DFT results

Formula & Space group & Case & Method & Logarithmic mean energy of the phonons that couple in r2SCAN, with any correction for spin-orbit coupling [meV] & London penetration depth without defects in r2SCAN, with any correction for spin-orbit coupling [nm] & Coherence length without defects in r2SCAN, with any correction for spin-orbit coupling [nm] & Product of λ and the phonons' mean square energy in r2SCAN, with any correction for spin-orbit coupling [meV²] \\
\hline
Y3InCN & P63mc & spin-orbit: if heavy & r2SCAN meta-GGA & 10.6 & 77 & 1761 & 158 \\